Q: What does r2SCAN give for Cu8ThY3 in Pmm2?
A: The mean energy of a set of vacancies is 1.40 eV.